Calculated properties

CsPo (F-43m) | GGA-PBEsol | volume of the conventional unit cell: 655.9 Å³ | number of formula units Z: 4
TlAu2Pa (Fm-3m) | r²SCAN | volume of the conventional unit cell (16 atoms): 350.7 Å³
ZrRuAs (P-62m) | GGA-PBEsol | volume of the conventional unit cell (9 atoms): 145.0 Å³
trirutile zinc tantalate | r²SCAN | volume of the conventional unit cell (18 atoms): 206.5 Å³
molybdenum | DFT-LDA | volume of the conventional unit cell (2 atoms): 30.15 Å³ | volume per atom: 15.07 Å³
ordered Hf0.5Ti0.5Si2 (C2/m) | PET-MAD-S 1.6 (machine-learned potential) | volume of the conventional unit cell: 364.0 Å³ | number of atoms in the cell: 24
BaTaPO2 (P4/mmm) | MACE-MPA-0 (machine-learned potential) | volume of the conventional unit cell (Z = 1): 88.12 Å³
AlMoZr (Amm2) | r²SCAN | volume of the conventional unit cell (24 atoms): 429.1 Å³
W6Nb (C2/m) | PET-OMAD-S (machine-learned potential) | volume of the conventional unit cell (14 atoms): 223.1 Å³
CaCu5-type Co5La (P6/mmm) | GGA-PBEsol | volume of the conventional unit cell: 82.56 Å³ | number of formula units Z: 1
Mg3As2Cl12 (P3) | r2SCAN+rVV10 | volume of the conventional unit cell (17 atoms): 426.5 Å³
Al2NP (Pmc2_1) | GGA-PBEsol | volume of the conventional unit cell (Z = 2): 117.8 Å³